| Compound | Space group | Functional | Result |
|---|---|---|---|
| cesium americium fluoride (Cs3AmF7) | Cm | r²SCAN | mean Bader basin volume (Cs) 36.5 Å³; mean Bader basin volume (Am) 15.4 Å³; mean Bader basin volume (F) 17.2 Å³ |
| cesium copper zinc fluoride (Cs2Cu3ZnF12) | R-3m | r²SCAN | mean Bader basin volume (Cs) 36.4 Å³; mean Bader basin volume (Cu) 7.3 Å³; mean Bader basin volume (Zn) 8.3 Å³; mean Bader basin volume (F) 13.7 Å³ |
| K2LaAtO6 | Fm-3m | r²SCAN | mean Bader basin volume (K) 19.1 Å³; mean Bader basin volume (La) 18.2 Å³; mean Bader basin volume (At) 11.1 Å³; mean Bader basin volume (O) 16.1 Å³ |
| calcium vanadium oxide (CaV2O5) | Pmmn | r2SCAN+U | mean Bader basin volume (Ca) 11.8 Å³; mean Bader basin volume (V) 7.8 Å³; mean Bader basin volume (O) 14.5 Å³ |
| CdKBr2Cl | P2_1/m | r2SCAN+rVV10 | mean Bader basin volume (K) 21.2 Å³; mean Bader basin volume (Cd) 17.0 Å³; mean Bader basin volume (Br) 35.5 Å³; mean Bader basin volume (Cl) 35.0 Å³ |
| lithium lead cerium selenide (Li2Pb3CeSe6) | C2/m | r2SCAN+rVV10 | mean Bader basin volume (Li) 4.3 Å³; mean Bader basin volume (Pb) 25.0 Å³; mean Bader basin volume (Ce) 19.6 Å³; mean Bader basin volume (Se) 34.8 Å³ |
| VMoCr2 intermetallic | P4/mmm | r²SCAN | mean Bader basin volume (V) 11.1 Å³; mean Bader basin volume (Mo) 16.7 Å³; mean Bader basin volume (Cr) 12.6 Å³ |
| La8ZnIn3 intermetallic | Cmc2_1 | r²SCAN | mean Bader basin volume (La) 28.8 Å³; mean Bader basin volume (Zn) 31.9 Å³; mean Bader basin volume (In) 40.7 Å³ |
| PdPt2B | Pnma | r²SCAN | mean Bader basin volume (Pd) 14.5 Å³; mean Bader basin volume (Pt) 16.3 Å³; mean Bader basin volume (B) 5.8 Å³ |
| Sc4ZrAu5 intermetallic | Pmmm | r²SCAN | mean Bader basin volume (Sc) 11.0 Å³; mean Bader basin volume (Zr) 15.2 Å³; mean Bader basin volume (Au) 27.1 Å³ |
| lithium cerium uranium nitride (Li6Ce2UN6) | P-31m | r²SCAN | mean Bader basin volume (Li) 3.3 Å³; mean Bader basin volume (Ce) 17.5 Å³; mean Bader basin volume (U) 16.3 Å³; mean Bader basin volume (N) 18.3 Å³ |
| V5W4Zn intermetallic | P4/mmm | r²SCAN | mean Bader basin volume (V) 10.5 Å³; mean Bader basin volume (W) 18.9 Å³; mean Bader basin volume (Zn) 15.3 Å³ |